DFT results

1. AlScCO [R$\bar{3}$m]: DFT-r2SCAN M$_{tot}$ per f.u. 0.00 μB
2. D03 CoFe$_{3}$ [Fm$\bar{3}$m]: DFT (LDA) total magnetic moment 8.66 μB per formula unit
3. ε-tetramanganese nitride: BEEF-vdW net moment per formula unit 10.8 μB
4. SnIrRh$_{2}$ [I4/mmm]: DFT-r2SCAN magnetic moment 0.00 μB per formula unit
5. VReNi3Si [R3m]: DFT-r2SCAN net magnetic moment 1.19 μB per formula unit
6. SnInPt$_{6}$ [P4/mmm]: DFT-PBEsol total spin moment 0.00 μB/formula unit
7. VIn$_{2}$AsSe$_{6}$ [P2/c]: r2SCAN+rVV10 (remark: the magnetic order is undecided) magnetic moment 2.74 μB/formula unit
8. silver iron sulfide (AgFeS$_{2}$) [I$\bar{4}$]: DFT-PBEsol net magnetic moment 0.00 μB/formula unit
9. Mg6MnO8 [Fm-3m]: DFT-HSE06 (remark: other calculations of this phase find no net moment) magnetic moment per formula unit 3.0 μB
10. CoTaB [Pnma]: DFT-r2SCAN total spin moment 0.41 μB per formula unit
11. Co$_{3}$Fe$_{2}$Zr [P6/mmm]: DFT-r2SCAN total spin moment 9.33 μB per formula unit
12. gadolinium aluminate perovskite [Pnma]: HSE06+D3 (remark: in its own antiferromagnetic order) net moment 0.00 μB/formula unit